Computed values

Sc2TaRu4Ge (P4/mmm), element: Ge; a learned potential, harmonic, at constant volume, on a structure that the potential relaxed and DFT didn't; harmonic heat capacity at 298 K by a learned potential: 184.8 J/(mol K)
Hf$_{2}$Te$_{5}$ (P2$_{1}$/m, no. 11); PET-MAD, harmonic, at constant volume, on a structure that the potential relaxed and DFT didn't; harmonic heat capacity at 298 K by a learned potential: 170.8 J/(mol K)